First-principles data

K3Ca2PaTe6 in C2/m; r²SCAN+rVV10 shifted to the HSE06 gap; calculated onset energy in excess of the band gap Eg 0.15 eV; threshold energy for direct absorption of 10 per micrometer 2.72 eV; direct optical absorption coefficient α at λ = 589 nm 0.00 per μm; ideal solar cell efficiency for a 0.5 μm thick absorber with direct absorption only 11.4 %
C10H7ClN2O2 in P21; r²SCAN+rVV10 shifted to the HSE06 gap; calculated onset energy in excess of the band gap Eg 0.26 eV; threshold energy for direct absorption of 10 per micrometer 2.25 eV; direct optical absorption coefficient α at λ = 589 nm 0.00 per μm; ideal solar cell efficiency for a 0.5 μm thick absorber with direct absorption only 14.3 %
C12H12N4 in C2/c; r²SCAN+rVV10 shifted to the HSE06 gap; calculated onset energy in excess of the band gap Eg 0.01 eV; threshold energy for direct absorption of 10 per micrometer 2.29 eV; direct optical absorption coefficient α at λ = 589 nm 6.3 per μm; ideal solar cell efficiency for a 0.5 μm thick absorber with direct absorption only 25.2 %
K2NaTlAs2 in Ibam; r²SCAN+rVV10 shifted to the HSE06 gap; calculated onset energy in excess of the band gap Eg 0.16 eV; threshold energy for direct absorption of 10 per micrometer 1.67 eV; direct optical absorption coefficient α at λ = 589 nm 28 per μm; ideal solar cell efficiency for a 0.5 μm thick absorber with direct absorption only 27.7 %
YbMnF5 in C2/c; r²SCAN+U shifted to the HSE06 gap; calculated onset energy in excess of the band gap Eg 0.01 eV; threshold energy for direct absorption of 10 per micrometer 2.32 eV; direct optical absorption coefficient α at λ = 589 nm 0.00 per μm; ideal solar cell efficiency for a 0.5 μm thick absorber with direct absorption only 15.8 %
CaSe4Br6 in P-1; r²SCAN+rVV10 shifted to the HSE06 gap; calculated onset energy in excess of the band gap Eg 0.19 eV; threshold energy for direct absorption of 10 per micrometer 2.60 eV; direct optical absorption coefficient α at λ = 589 nm 0.00 per μm; ideal solar cell efficiency for a 0.5 μm thick absorber with direct absorption only 11.8 %
Na2UO3(TeO3) in R3; r²SCAN shifted to the HSE06 gap; calculated onset energy in excess of the band gap Eg 0.65 eV; threshold energy for direct absorption of 10 per micrometer 3.18 eV; direct optical absorption coefficient α at λ = 589 nm 0.00 per μm; ideal solar cell efficiency for a 0.5 μm thick absorber with direct absorption only 7.0 %
Rb2ScPuTe4 in P2/m; r²SCAN+rVV10 shifted to the HSE06 gap; calculated onset energy in excess of the band gap Eg 0.12 eV; threshold energy for direct absorption of 10 per micrometer 2.61 eV; direct optical absorption coefficient α at λ = 589 nm 4.4 per μm; ideal solar cell efficiency for a 0.5 μm thick absorber with direct absorption only 22.5 %
Sr2SnSe3F2 in Pnma; r²SCAN shifted to the HSE06 gap; calculated onset energy in excess of the band gap Eg 0.04 eV; threshold energy for direct absorption of 10 per micrometer 3.49 eV; direct optical absorption coefficient α at λ = 589 nm 0.00 per μm; ideal solar cell efficiency for a 0.5 μm thick absorber with direct absorption only 12.1 %
KSrNbSe4 in P21/m; r²SCAN+rVV10 shifted to the HSE06 gap; calculated onset energy in excess of the band gap Eg 0.34 eV; threshold energy for direct absorption of 10 per micrometer 2.82 eV; direct optical absorption coefficient α at λ = 589 nm 0.00 per μm; ideal solar cell efficiency for a 0.5 μm thick absorber with direct absorption only 8.3 %
TlBiMn2O6 in R3; r²SCAN+U shifted to the HSE06 gap; calculated onset energy in excess of the band gap Eg 0.31 eV; threshold energy for direct absorption of 10 per micrometer 1.19 eV; direct optical absorption coefficient α at λ = 589 nm 36 per μm; ideal solar cell efficiency for a 0.5 μm thick absorber with direct absorption only 19.9 %
CsAgNpSe3 in Cmcm; r²SCAN+rVV10 shifted to the HSE06 gap; calculated onset energy in excess of the band gap Eg 0.21 eV; threshold energy for direct absorption of 10 per micrometer 2.10 eV; ideal solar cell efficiency for a 0.5 μm thick absorber with direct absorption only 23.3 %
In5AtBr4 in C2/m; r²SCAN+rVV10 shifted to the HSE06 gap; calculated onset energy in excess of the band gap Eg 0.25 eV; threshold energy for direct absorption of 10 per micrometer 2.15 eV; direct optical absorption coefficient α at λ = 589 nm 8.0 per μm; ideal solar cell efficiency for a 0.5 μm thick absorber with direct absorption only 24.7 %
TlMnSbS3 in P21/m; r²SCAN+rVV10 shifted to the HSE06 gap; calculated onset energy in excess of the band gap Eg 0.19 eV; threshold energy for direct absorption of 10 per micrometer 2.75 eV; direct optical absorption coefficient α at λ = 589 nm 0.61 per μm; ideal solar cell efficiency for a 0.5 μm thick absorber with direct absorption only 18.5 %
Se2Br in C2/m; r²SCAN+rVV10 shifted to the HSE06 gap; calculated onset energy in excess of the band gap Eg 0.56 eV; threshold energy for direct absorption of 10 per micrometer 2.50 eV; direct optical absorption coefficient α at λ = 589 nm 3.3 per μm; ideal solar cell efficiency for a 0.5 μm thick absorber with direct absorption only 17.2 %
Ca3TeS2 in Immm; r²SCAN+rVV10 shifted to the HSE06 gap; calculated onset energy in excess of the band gap Eg 0.48 eV; threshold energy for direct absorption of 10 per micrometer 3.82 eV; direct optical absorption coefficient α at λ = 589 nm 0.00 per μm; ideal solar cell efficiency for a 0.5 μm thick absorber with direct absorption only 4.2 %
ordered KMg0.5Zn0.5P in Ibam; r²SCAN shifted to the HSE06 gap; calculated onset energy in excess of the band gap Eg 0.39 eV; threshold energy for direct absorption of 10 per micrometer 3.24 eV; direct optical absorption coefficient α at λ = 589 nm 0.0057 per μm; ideal solar cell efficiency for a 0.5 μm thick absorber with direct absorption only 11.2 %
K2TbErSe4 in P2/m; r²SCAN+rVV10 shifted to the HSE06 gap (remark: 4f levels left out); calculated onset energy in excess of the band gap Eg 0.80 eV; threshold energy for direct absorption of 10 per micrometer 3.60 eV; direct optical absorption coefficient α at λ = 589 nm 0.00 per μm; ideal solar cell efficiency for a 0.5 μm thick absorber with direct absorption only 1.2 %
Ca3PbPo4 in Pmmm; r²SCAN shifted to the HSE06 gap+SOC; calculated onset energy in excess of the band gap Eg 0.36 eV; threshold energy for direct absorption of 10 per micrometer 1.32 eV; direct optical absorption coefficient α at λ = 589 nm 22 per μm; ideal solar cell efficiency for a 0.5 μm thick absorber with direct absorption only 20.2 %
NiVSbO6 in P-31c; r²SCAN+U shifted to the HSE06 gap; calculated onset energy in excess of the band gap Eg 0.06 eV; threshold energy for direct absorption of 10 per micrometer 2.79 eV; direct optical absorption coefficient α at λ = 589 nm 0.00 per μm; ideal solar cell efficiency for a 0.5 μm thick absorber with direct absorption only 10.4 %
Li2PbGeS4 in I-42m; r²SCAN shifted to the HSE06 gap+SOC; calculated onset energy in excess of the band gap Eg 0.06 eV; threshold energy for direct absorption of 10 per micrometer 2.73 eV; direct optical absorption coefficient α at λ = 589 nm 0.00 per μm; ideal solar cell efficiency for a 0.5 μm thick absorber with direct absorption only 17.3 %
FrCr5S8 in C2/m; r²SCAN shifted to the HSE06 gap; calculated onset energy in excess of the band gap Eg 0.13 eV; threshold energy for direct absorption of 10 per micrometer 2.47 eV; direct optical absorption coefficient α at λ = 589 nm 0.39 per μm; ideal solar cell efficiency for a 0.5 μm thick absorber with direct absorption only 18.1 %
KNaWS4 in P21/m; r²SCAN+rVV10 shifted to the HSE06 gap; calculated onset energy in excess of the band gap Eg 0.29 eV; threshold energy for direct absorption of 10 per micrometer 3.04 eV; direct optical absorption coefficient α at λ = 589 nm 0.00 per μm; ideal solar cell efficiency for a 0.5 μm thick absorber with direct absorption only 5.9 %
C34H22N2S6 in P-1; r²SCAN+rVV10 shifted to the HSE06 gap; calculated onset energy in excess of the band gap Eg 0.17 eV; threshold energy for direct absorption of 10 per micrometer 1.60 eV; ideal solar cell efficiency for a 0.5 μm thick absorber with direct absorption only 23.8 %
Rb3SrCu2Cl9 in P-3m1; r²SCAN+rVV10 shifted to the HSE06 gap; calculated onset energy in excess of the band gap Eg 0.00 eV; threshold energy for direct absorption of 10 per micrometer 1.43 eV; ideal solar cell efficiency for a 0.5 μm thick absorber with direct absorption only 33.4 %
Cu2Ta4O11 in C2/c; r²SCAN shifted to the HSE06 gap; calculated onset energy in excess of the band gap Eg 0.30 eV; threshold energy for direct absorption of 10 per micrometer 3.37 eV; direct optical absorption coefficient α at λ = 589 nm 0.00 per μm; ideal solar cell efficiency for a 0.5 μm thick absorber with direct absorption only 6.0 %
HgAsS2 in C2; r²SCAN+rVV10 shifted to the HSE06 gap; calculated onset energy in excess of the band gap Eg 0.73 eV; threshold energy for direct absorption of 10 per micrometer 2.99 eV; direct optical absorption coefficient α at λ = 589 nm 0.00 per μm; ideal solar cell efficiency for a 0.5 μm thick absorber with direct absorption only 7.8 %
TlAgFe2Br8 in C2/m; r²SCAN+U+rVV10 shifted to the HSE06 gap; calculated onset energy in excess of the band gap Eg 0.07 eV; threshold energy for direct absorption of 10 per micrometer 2.48 eV; direct optical absorption coefficient α at λ = 589 nm 0.00 per μm; ideal solar cell efficiency for a 0.5 μm thick absorber with direct absorption only 15.2 %
CuHg2TeO6 in C2/m; r²SCAN shifted to the HSE06 gap; calculated onset energy in excess of the band gap Eg 0.93 eV; threshold energy for direct absorption of 10 per micrometer 2.63 eV; direct optical absorption coefficient α at λ = 589 nm 0.30 per μm; ideal solar cell efficiency for a 0.5 μm thick absorber with direct absorption only 11.6 %
RbLiU2S5 in I4/mcm; r²SCAN shifted to the HSE06 gap; calculated onset energy in excess of the band gap Eg 0.10 eV; threshold energy for direct absorption of 10 per micrometer 2.05 eV; direct optical absorption coefficient α at λ = 589 nm 8.1 per μm; ideal solar cell efficiency for a 0.5 μm thick absorber with direct absorption only 22.0 %
GdHPo in P-6m2; r²SCAN shifted to the HSE06 gap; calculated onset energy in excess of the band gap Eg 0.06 eV; threshold energy for direct absorption of 10 per micrometer 2.49 eV; direct optical absorption coefficient α at λ = 589 nm 0.00 per μm; ideal solar cell efficiency for a 0.5 μm thick absorber with direct absorption only 18.1 %
Ba4CaMo3O12 in Immm; r²SCAN+U shifted to the HSE06 gap; calculated onset energy in excess of the band gap Eg 0.71 eV; threshold energy for direct absorption of 10 per micrometer 1.70 eV; direct optical absorption coefficient α at λ = 589 nm 22 per μm; ideal solar cell efficiency for a 0.5 μm thick absorber with direct absorption only 15.6 %